Computed values

C23H16S [P-1]
functional: r²SCAN+rVV10
mh at 3° to [100]: 3.3 m_e
m* of holes at 6° from the normal to (001): 24 m_e

Mg4Sb2O [I4/mmm]
functional: r2SCAN meta-GGA
effective mass of holes in the a–b plane: 0.71 m_e
hole mass parallel to the c-axis: 0.19 m_e

AcK3Np2Te6 [C2/m]
functional: r²SCAN+rVV10
mh at 14° to [100]: 0.43 m_e
m* of holes at 14° from the normal to (001): 1.8 m_e
hole effective mass along the b axis: 2.0 m_e

PmF3 [I4/mmm]
functional: r2SCAN meta-GGA
effective mass of holes in the a–b plane: 7.7 m_e
hole mass parallel to the c-axis: 9.3 m_e

C15H14Br2N2O3 [P-1]
functional: r²SCAN+rVV10
mh at 11° to [100]: 3.4 m_e
mh* at 10° from [1−11]: 4.8 m_e
mh* at 21° from [011]: 24 m_e

C4H6N6O5 [P21]
functional: r²SCAN+rVV10
hole effective mass along the b axis: 4.0 m_e
hole mass 3° off the bc-plane normal: 7.1 m_e
hole effective mass at 3° from the c axis: 11 m_e

C18H18Br2N2 [P21/c]
functional: r²SCAN+rVV10
mh* at 7° from [101]: 5.4 m_e

CaH6MnZn [P63/mmc]
functional: r2SCAN meta-GGA
effective mass of holes in the a–b plane: 0.99 m_e
hole mass parallel to the c-axis: 0.94 m_e

InCmSe2 [R-3m]
functional: r²SCAN+rVV10
effective mass of holes in the a–b plane: 0.52 m_e
hole mass parallel to the c-axis: 0.18 m_e

In4SnTe7 [Pmn21]
functional: r²SCAN+rVV10
effective mass of holes in the a direction: 0.85 m_e
hole mass parallel to the c-axis: 0.87 m_e
hole effective mass along the b axis: 14 m_e

CH6ClN2NaO2 [Pmn21]
functional: r²SCAN+rVV10
hole mass parallel to the c-axis: 2.5 m_e
hole effective mass along the b axis: 5.5 m_e

Br2GeLu2 [R-3m]
functional: r²SCAN+rVV10
effective mass of holes in the a–b plane: 0.62 m_e
hole mass parallel to the c-axis: 17 m_e